* Cs₄ZnCdSb₂H₂ (space group #6): GLLB-SC computed lowest direct bandgap 2.478 eV
* GaAl₂P₂Sb (space group #119), +3% biaxial strain in the (001) plane, other dimensions held: GGA-PBEsol computed lowest direct bandgap 0.963 eV